formula	space group	functional	computed excess of the least direct gap over the band gap by DD-RSH-CAM [eV]
Ga2GeSe	No. 122	DD-RSH-CAM with spin-orbit coupling	0.00
calcium-ferrite-type CaGa2O4	-	DD-RSH-CAM with spin-orbit coupling	0.08
ordered Hf0.5Zr0.5O2	No. 14	DD-RSH-CAM with spin-orbit coupling	0.00
Lu2ZnS4	No. 227	DD-RSH-CAM with spin-orbit coupling	0.00